In4Te2SeS (R3m), +1.5% biaxial strain in the (0001) plane by HSE06+D3 -> calculated electronic band gap 0.76 eV
Cs3Hg2Br7 (Cmmm) by r2SCAN+rVV10 -> calculated electronic band gap 0.24 eV
MgCu2-type Ni2Y by vdW-DF2 -> calculated electronic band gap 0.00 eV
beta-rubidium silanide, (010) slab, 13.4 Å film by TASK -> calculated electronic band gap 3.41 eV